Calculated properties

MACE-MPA-0 (machine-learned potential) gives BiAgSb<sub>2</sub>Te<sub>4</sub> in I4/mmm a volume of the unit cell (Z = 2) of 499.0 Å³ and a volume per atom of 31.19 Å³.
r²SCAN+D3(BJ)-ATM gives MoTa<sub>4</sub>VC<sub>6</sub> in P-3m1 a volume of the unit cell of 127.1 Å³ and a number of formula units Z of 1.
PET-OMat-S (machine-learned potential) gives CdBeMg<sub>4</sub>Te<sub>6</sub> in Cm a volume of the unit cell (Z = 2) of 781.6 Å³.
DFT (PBE) gives Al<sub>2</sub>AsP in P2<sub>1</sub>/m a volume of the unit cell of 366.2 Å³, a number of formula units Z of 4 and a volume per atom of 22.89 Å³.
DFT (PBEsol) gives RbCO in I4/mmm a volume of the unit cell of 217.6 Å³ and a number of formula units Z of 4.
r²SCAN+rVV10 gives SnPbPd<sub>4</sub>Cs<sub>3</sub> in Cm a volume of the unit cell of 712.1 Å³ and a number of atoms in the cell of 18.
HSE06+D3 predicts that Kr in P6<sub>3</sub>/mmc has a volume of the unit cell (2 atoms) of 111.2 Å³.
PET-MAD-S 1.6 (machine-learned potential) gives AlGa<sub>4</sub>InSb<sub>6</sub> in P3m1 a volume of the unit cell of 360.0 Å³ and a number of atoms in the cell of 12.
PET-OMat-S (machine-learned potential) predicts that Co<sub>4</sub>Zr<sub>3</sub>Ge<sub>4</sub> in Immm has a volume of the unit cell of 331.2 Å³ and a number of atoms in the cell of 22.
DFT (r2SCAN) predicts that Mn<sub>2</sub>Y<sub>2</sub>B<sub>7</sub>C in Pmc2<sub>1</sub> has a volume of the unit cell (Z = 2) of 229.7 Å³ and a volume per atom of 9.570 Å³.
PET-OMat-S (machine-learned potential) predicts that Ga<sub>2</sub>Tl<sub>2</sub>SeTe<sub>3</sub> in Fmm2 has a volume of the unit cell of 1006 Å³ and a number of formula units Z of 4.
PET-OMat-S (machine-learned potential) predicts that NiCoMo<sub>2</sub> in Pmm2 has a volume of the unit cell of 51.94 Å³ and a number of formula units Z of 1.
DFT (r2SCAN) predicts that KNb5O8 in P4/m has a volume of the unit cell of 178.9 Å³ and a number of formula units Z of 1.
r²SCAN+rVV10 predicts that ThS2Br2 in C2/m has a volume of the unit cell (Z = 4) of 624.6 Å³.
hybrid DFT (HSE06) predicts that LiSb<sub>3</sub>O<sub>4</sub>F<sub>2</sub> in Amm2 (remark: doubtful: two programs disagree under PBEsol) has a volume of the unit cell of 321.3 Å³, a number of atoms in the cell of 20 and a volume per atom of 16.07 Å³.
DFT (PBEsol) gives LiAsF6 in R-3 (remark: doubtful: two programs disagree under PBEsol) a volume of the unit cell (hexagonal axes) of 294.0 Å³ and a number of atoms in the cell of 24.
SevenNet-l3i5 (machine-learned potential) gives BaSrHf2O6 in P4/mmm a volume of the unit cell of 145.2 Å³ and a number of formula units Z of 1.
hybrid DFT (HSE06) predicts that L12 LuPt3 in Pm-3m has a volume of the unit cell (4 atoms) of 66.48 Å³ and a volume per atom of 16.62 Å³.
DFT (r2SCAN) predicts that Na<sub>3</sub>ClO<sub>6</sub> in P-42m has a volume of the unit cell (Z = 1) of 136.6 Å³.
DFT (r2SCAN) gives AlBe<sub>2</sub>U<sub>6</sub> in P6/mmm a volume of the unit cell (Z = 1) of 149.0 Å³ and a volume per atom of 16.56 Å³.
DFT (PBEsol) gives BaAg2Se2 in P-3m1 a volume of the unit cell of 126.7 Å³ and a number of formula units Z of 1.
r²SCAN+rVV10 predicts that HfSbPS6 in P6322 has a volume of the unit cell of 426.1 Å³ and a number of formula units Z of 2.
MACE-MPA-0 (machine-learned potential) gives PtCo<sub>2</sub>IrSi<sub>4</sub> in Pm a volume of the unit cell (Z = 1) of 106.6 Å³.
vdW-DF-C09 gives AgZn2AlSe4 in Pm a volume of the unit cell (8 atoms) of 192.5 Å³ and a volume per atom of 24.06 Å³.